Computed values

1. CsIn3 in I-4m2, -1% uniaxial strain along [001]: GGA-PBEsol E_strain 0.778 meV/atom, uniaxial tensile stress (negative in compression) -0.551 GPa